Calculations on GaN with evGW0 from r²SCAN yield an evGW0 direct band gap of 3.69 eV. Experiment gives GaN (P63mc) a band gap of 3.4 eV (bulk).
With DFT-r2SCAN, we obtain for hexagonal LaRh₆Sb₃Si [No. 187] a DOS at the Fermi level (SOC included) of 0.57 per eV per atom.
Calculations on hexagonal GeN₂Sc₃ [No. 194] with r²SCAN+rVV10 yield a density of 4.70 g cm⁻³, a formation energy with respect to competing phases of 47 meV/atom, an atomization energy per atom of 6.14 eV/atom and a Fermi-level density of states of 0.18 per eV per atom.
With r²SCAN+rVV10, we obtain for tetragonal AgBi₂Sc [No. 129] an interband ε2 at 0.5 eV of 65, an interband ε2 at 0.75 eV of 27, an interband ε2 at 1 eV of 32, an interband ε2 at 1.25 eV of 35, an interband ε2 at 1.5 eV of 31 and an interband ε2 at 2 eV of 23.
Calculations on cubic Cd₇HgTe₈ [No. 216] with DFT-r2SCAN yield an Eg at room temperature (r2SCAN+rVV10) of 0.78 eV.
Calculations on In2Ga2P2SbAs [P2] with PET-OMAD-S (machine-learned potential) (remark: without LO-TO splitting) yield a highest-frequency Γ mode without LO–TO splitting of 312 cm-1.
With DFT-r2SCAN, we obtain for tetragonal AgScTi [No. 129] a Ti quadrupolar coupling constant CQ (absolute value) of 21.8 MHz, a highest Ti NQR frequency of 4.66 MHz, an Ag-site Vzz of -5.92 ×10²¹ V/m² and an Ag quadrupolar asymmetry parameter ηQ of 0.04.
With DFT-r2SCAN, we obtain for monoclinic Al₇GdNb₈O₃₂ [No. 6] (remark: the magnetic order is undecided) a magnetic moment of 0.15 Bohr magnetons per atom.
With r²SCAN+rVV10, we obtain for TiPdB [P-3m1] a density of states within about 0.2 eV of the Fermi energy of 0.365 states/eV per atom.
With r²SCAN+SOC, we obtain for mobile holes (h⁺) in alpha-B₃O₆Sm a maximum power factor per unit relaxation time (PF/τ) at room temperature of 12 ×10¹⁰ W/(m K² s), a maximum power factor per unit relaxation time (PF/τ) at 600 K of 26 ×10¹⁰ W/(m K² s) and a maximum power factor per unit relaxation time (PF/τ) at 900 K of 34 ×10¹⁰ W/(m K² s).
With r²SCAN+D3(BJ), we obtain for hexagonal BrHIY [No. 186] a min. optical phonon freq. at Γ (imag. as negative) of 16.56 cm-1.
Calculations on tetragonal Au₄Pd₄Ta [No. 139] with DFT-r2SCAN yield an interband ε2 averaged over 800–2500 nm of 41.